Computed values

| Formula | Symmetry | Method | Result |
|---|---|---|---|
| trigonal Hf6In2N | P-3m1 | OFR2 | density of states N(E) averaged over approximately EF ± 0.2 eV 0.905 states/eV per atom |
| tetragonal MnAl3 | P42/mnm | r²SCAN | C11 186 GPa; C12 31.2 GPa; C13 71.7 GPa; C33 116 GPa; C44 100 GPa; C66 87.4 GPa |